Simulation summary

- NbRhCu₄ (F4̄3m, no. 216), external pressure of 3 GPa: HSE06 hybrid DFT computed band-gap energy 0.00 eV
- Li₂FeGaO₄ (P2/m, no. 10): HSE06 hybrid DFT computed band-gap energy 3.09 eV